Computed values

compound, space group, case, functional, result
Sc7Ir2Se2, Imm2, -, r2SCAN, computed SOC-corrected band gap 0.00 eV
TiRh2Pd, P4/mmm, -, r2SCAN, Rh–Pd nearest-neighbor distance 2.70 Å; Ti–Rh nearest-neighbor distance 2.70 Å
tetragonal RbGdTe4, P4/nbm, 155Gd Mössbauer parameters, r2SCAN+rVV10, isomer shift δ at the Gd site referred to a source embedded in SmPd3 0.61 mm/s; e²qQ for Gd 1.55 mm/s; Vzz(Gd) 3.53 ×10²¹ V/m²; electric field gradient asymmetry η at the gadolinium nucleus 0.01
NpV2O6, C2/m, -, r2SCAN+U shifted to the HSE06 gap, n(0) 2.45; electronic dielectric constant 6.00; index of refraction at 589 nm 2.69; zero-frequency electronic birefringence Δn(0) 0.347; refractive-index anisotropy at 589 nm 0.533; photon energy hν at the 1 per micron onset of direct absorption 2.51 eV
LaPtSb, P3m1, -, r2SCAN+rVV10, mean net atomic charge of La from Bader analysis 1.65 e; mean net atomic charge of Pt from Bader analysis -1.27 e; mean net atomic charge of Sb from Bader analysis -0.38 e
monoclinic GaAlS3, Cc, -, r2SCAN, percent a-axis strain at 1% volumetric strain 0.46; percentage b-axis strain at 1% volumetric strain 0.37; Δc/c0 in percent at a ΔV/V0 of 1% 0.18
rhombohedral Ca3Ni7C2, R-3m, -, r2SCAN, modulus of elasticity in shear 52 GPa; modulus of elasticity in tension 137 GPa
rhombohedral AlGeSe, R-3m, at 600 K, r2SCAN+rVV10, ω at 50% κph accumulation (100 nm grains) 77 cm^-1; ω at 90% κph accumulation (100 nm grains) 138 cm^-1
tetragonal Y3MgPd2, P4/mmm, -, r2SCAN, mean net atomic charge of Y from Bader analysis 1.46 e; mean net atomic charge of Mg from Bader analysis -0.59 e; mean net atomic charge of Pd from Bader analysis -1.90 e
tetragonal rutile SnO2, -, substitutional Ta impurity at the Sn site next to an O monovacancy, HSE06, Eb (> 0 is attractive) for Fermi level at the valence band maximum -0.77 eV; Eb (> 0 is attractive) for Fermi level in the middle of the gap -0.77 eV; Eb (> 0 is attractive) for Fermi level at the conduction band minimum -0.41 eV; Eb (> 0 is attractive) for neutral defects -0.41 eV
defect chalcopyrite ZnGa2Te4, -, -, r2SCAN, modulus of elasticity in shear 22 GPa; modulus of elasticity in tension 55 GPa
tetragonal Ir3Zn5, I4/mmm, -, r2SCAN, hyperbolic bandwidth 0.00 eV; ⟨ε2^inter⟩ (800–2500 nm) 32